Q: What does HSE06 give for Al$_2$GaZn$_9$ (space group P-1)?
A: The formation energy is 0.04 eV/atom.

Q: What does r2SCAN+U give for pyrochlore In$_2$Mn$_2$O$_7$?
A: The mean spins with what they induce (Mn) is 3 μB.

Q: What does r2SCAN+rVV10 give for Br$_6$Cl$_2$PbSr$_3$ (space group C2/m)?
A: The energy above hull is 86 meV/atom, the cohesive energy is 3.84 eV/atom, the density is 4.00 g/cm³ and the formation energy with spin-orbit coupling is -2.115 eV/atom.

Q: What does r2SCAN give for Nb$_3$O$_9$Pr (space group P2$_1$/c)?
A: The electron mass (along b) is 1.1 m_e, the electron mass (at 20° from c) is 1.5 m_e and the electron mass (at 20° from the normal to the bc plane) is 3.4 m_e.